DFT results

AM05 run on As2 S4 Sr1 in #1 finished: unit cell volume (Z = 1) = 182.7 Å³, volume per atom = 26.10 Å³
MACE-MPA-0 (machine-learned potential) run on ruthenium cobalt silicide (RuCo2Si6) in #164 finished: unit cell volume = 123.2 Å³, number of formula units Z = 1, volume per atom = 13.69 Å³
r2SCAN+rVV10 run on hafnium vanadium nitride (Hf3VN4) in #47 finished: unit cell volume = 88.77 Å³, number of formula units Z = 1, volume per atom = 11.10 Å³
PET-MAD-S 1.6 (machine-learned potential) run on vanadium molybdenum carbide (V4MoC4) in #87 finished: volume of the unit cell (18 atoms) = 182.7 Å³
PET-OMat-S (machine-learned potential) run on fcc La finished: cell volume V (4 atoms) = 146.6 Å³
rSCAN run on Ta2VRh intermetallic in #123 finished: volume of the unit cell = 62.65 Å³, number of formula units Z = 1
optPBE-vdW run on BaHfSb2O8 in P-3m1 finished: conventional cell volume = 220.3 Å³, number of formula units Z = 1
DFT-r2SCAN run on MnPd5 intermetallic in #189 finished: unit-cell volume = 89.76 Å³, number of atoms in the cell = 6, volume per atom = 14.96 Å³